Calculated properties

With r2SCAN+SOC, we obtain for LaIr4B4 (P42/n) (remark: The undoped crystal's own electrons and holes change the coefficient by 10 μV/K or more up to 10²¹ per cm³ at 300 K, up to 10²¹ at 600 K and up to 10²¹ at 900 K, and the second set's often at heavier doping and lower temperature too. Those values, of which some even have their sign reversed, hang on the overlap, and on giving electrons and holes the same relaxation time. r2SCAN can close a real gap. HSE06 gives these bands no gap) an electrical conductivity per relaxation time σ/τ of the undoped material at 300 K of 93 ×10¹⁸ per Ω m s, an electrical conductivity per relaxation time σ/τ of the undoped material at 600 K of 91 ×10¹⁸ per Ω m s and an electrical conductivity per relaxation time σ/τ of the undoped material at 900 K of 92 ×10¹⁸ per Ω m s.